First-principles data

Compound & Symmetry & Case & Functional & Calculated widest gap near the Fermi level [eV] & Calculated gap between filled and empty levels [eV] \\
\hline
Br$_5$ClRb$_2$Zr & #107 & - & HSE06 & 3.872 & 3.872 \\
AsGa$_7$InP$_7$ & #8 & - & DD-RSH-CAM & 2.169 & 2.169 \\
LiVN2 & I-42d & Zn substituting for Li, 1 in 8 & HSE06 & 2.120 & 0.000 \\
phenacite-type Ge$_3$N$_4$ & - & Re atom occupying a Ge lattice site, 1 of 18 replaced & LDA & 1.651 & 0.060 \\